Calculated properties

orthorhombic cesium lead bromide was studied in PET-OMAD-S (machine-learned potential), where its volume of the unit cell equals 732.1 Å³ and its number of atoms in the cell equals 20.
Bi4 Cl3 I1 Se4 (Pm, monoclinic) was studied in r²SCAN, where its volume of the unit cell equals 380.2 Å³, its number of formula units Z equals 1 and its volume per atom equals 31.68 Å³.
Rh1 Sn1 Zr6 (Pm-3, cubic) was studied in SG4, where its volume of the unit cell equals 163.1 Å³, its number of atoms in the cell equals 8 and its volume per atom equals 20.39 Å³.
SrMgP2O7 (P-1) was studied in r²SCAN+rVV10, where its volume of the unit cell (22 atoms) equals 260.3 Å³.
Ac1 Cu1 O6 Se1 (P312, trigonal) was studied in r²SCAN, where its volume of the unit cell equals 117.0 Å³ and its number of atoms in the cell equals 9.
Within r²SCAN, Co3 Mn2 Si1 (P-3m1, trigonal) is found to have a volume of the unit cell (Z = 1) of 66.42 Å³ and a volume per atom of 11.07 Å³.
Bi2 I1 La1 O4 (P4/mmm, tetragonal) was studied in r²SCAN, where its volume of the unit cell equals 157.3 Å³ and its number of formula units Z equals 1.
Within PET-OMat-S (machine-learned potential), Al1 As1 Ga2 P2 (I-4m2, tetragonal) is found to have a volume of the unit cell of 261.4 Å³ and a number of formula units Z of 2.
Within TM, As2 Ba1 Ti1 (P6_3/mmc, hexagonal) is found to have a volume of the unit cell of 192.0 Å³, a number of atoms in the cell of 8 and a volume per atom of 23.99 Å³.
Within vdW-DF, AgSn2 (Fm-3m) is found to have a volume of the unit cell (Z = 4) of 343.6 Å³ and a volume per atom of 28.64 Å³.
Ca2 Ir1 Si3 (P6/mmm, hexagonal) was studied in r²SCAN, where its volume of the unit cell equals 247.6 Å³ and its number of atoms in the cell equals 12.
Co6 Hf1 Sn1 (P4/mmm, tetragonal) was studied in GGA-PBEsol, where its volume of the unit cell equals 99.08 Å³ and its number of formula units Z equals 1.
Within r²SCAN, Al5 Cr2 Ti1 (I4/mmm, tetragonal) is found to have a volume of the unit cell (Z = 2) of 240.8 Å³.
Within r²SCAN, ErSF (P4/nmm) is found to have a volume of the unit cell (6 atoms) of 93.54 Å³ and a volume per atom of 15.59 Å³.
alpha-cadmium sulfate (Pmn2_1, orthorhombic) was studied in PET-OMAD-S (machine-learned potential), where its volume of the unit cell (Z = 2) equals 147.9 Å³ and its volume per atom equals 12.32 Å³.
Within r²SCAN+rVV10, F4 O3 Ta2 (P2_1/m, monoclinic) is found to have a volume of the unit cell of 229.3 Å³ and a number of formula units Z of 2.
Within AM05, Al1 Ga1 Li1 Sc1 (Pmmm, orthorhombic) is found to have a volume of the unit cell of 67.40 Å³, a number of atoms in the cell of 4 and a volume per atom of 16.85 Å³.
Within r²SCAN, Y2Ni (Pnma) is found to have a volume of the unit cell (Z = 4) of 283.3 Å³.
Lu1 Pt1 (Cmcm, orthorhombic) was studied in HSE, where its volume of the unit cell (8 atoms) equals 169.3 Å³.
marcasite-type osmium diantimonide was studied in rVV10, where its volume of the unit cell equals 137.2 Å³, its number of atoms in the cell equals 6 and its volume per atom equals 22.86 Å³.
Al2 Fe1 Te6 Zn1 (P2, monoclinic) was studied in r²SCAN+rVV10, where its volume of the unit cell (Z = 8) equals 2310 Å³.
Within r²SCAN+rVV10, As6 Ge1 Tc3 (R-3m, rhombohedral) is found to have a volume of the unit cell (hexagonal axes, 60 atoms) of 989.4 Å³.
As4 Ba3 Cu1 Ta1 (P2_12_12_1, orthorhombic) was studied in HSE, where its volume of the unit cell equals 1056 Å³, its number of formula units Z equals 4 and its volume per atom equals 29.32 Å³.
Mg2 O4 V1 (C2/m, monoclinic) was studied in MACE-MPA-0 (machine-learned potential), where its volume of the unit cell equals 166.6 Å³, its number of atoms in the cell equals 14 and its volume per atom equals 11.90 Å³.
Within r²SCAN, ordered Ga0.5Al0.5F3 (Imma, orthorhombic) is found to have a volume of the unit cell (32 atoms) of 476.5 Å³.
Al2 Mg3 O12 Si3 (Ia-3d, cubic) was studied in r²SCAN, where its volume of the unit cell (160 atoms) equals 1501 Å³ and its volume per atom equals 9.380 Å³.
Within GGA-PBEsol, Cu2HgGeS2Se2 (Fmm2) is found to have a volume of the unit cell of 675.7 Å³ and a number of formula units Z of 4.
copper antimony disulfide (CuSbS2) (C2/m, monoclinic) was studied in GGA-PBE, where its volume of the unit cell equals 349.9 Å³ and its number of formula units Z equals 4.
rutile TaO2 (P42/mnm) was studied in LDA, where its volume of the unit cell equals 68.64 Å³ and its number of formula units Z equals 2.
strontium yttrium oxide (SrY2O4) (Cmcm, orthorhombic) was studied in r²SCAN, where its volume of the unit cell (Z = 4) equals 416.1 Å³ and its volume per atom equals 14.86 Å³.
Zn4TeSe3 (R3m) was studied in r²SCAN+rVV10, where its volume of the unit cell (hexagonal axes) equals 572.6 Å³, its number of formula units Z equals 3 and its volume per atom equals 23.86 Å³.
La2ScAlSe6 (Fm-3m) was studied in r²SCAN, where its volume of the unit cell equals 1002 Å³, its number of formula units Z equals 4 and its volume per atom equals 25.04 Å³.